First-principles data

## Sr3Al2ZrO9 (P-3m1)
HSE06 hybrid DFT results
calculated band gap in one spin channel: 6.57 eV